DFT results

At the DFT-r2SCAN level, MgZnCd₅Te₇ in Cm shows a unit cell volume (28 atoms) of 952.2 Å³.

According to DFT-PBEsol, Ta₂Nb₃Te₄ in Cm has a unit cell volume (Z = 2) of 381.2 Å³.

According to DFT-PBEsol, Sc₂AlBP₄ in Cm has a unit cell volume (Z = 2) of 298.9 Å³.

At the BLYP level, Ta₂Pt in I4/mcm shows a unit cell volume of 221.4 Å³ and a number of atoms in the cell of 12.

At the DFT-PBEsol level, Ir4GeSi3 in Pm shows a unit cell volume of 115.2 Å³ and a number of atoms in the cell of 8.

According to DFT-r2SCAN, K2SnSeTe in P21/m has a unit cell volume of 394.1 Å³ and a number of formula units Z of 2.

According to r2SCAN+rVV10, chalcopyrite LiInS2 in I-42d has a unit cell volume of 359.3 Å³ and a number of atoms in the cell of 16.

At the DFT-HSE06 level, KCuZnTe₂ in I-4m2 shows a unit cell volume of 279.0 Å³ and a number of formula units Z of 2.

According to DFT-PBEsol, Ag₂TaNbO₆ in C2 has a unit cell volume of 320.9 Å³ and a number of formula units Z of 2.

According to PBE+D3(BJ), CaN₂ in I4/mmm has a unit cell volume (Z = 2) of 75.15 Å³.

According to optB88-vdW, 3R-NbS2 in R3m has a unit cell volume (hexagonal axes, 9 atoms) of 178.7 Å³.

According to MACE-MPA-0 (machine-learned potential), B₂AsSb in R3m has a unit cell volume (hexagonal axes) of 194.4 Å³ and a number of formula units Z of 3.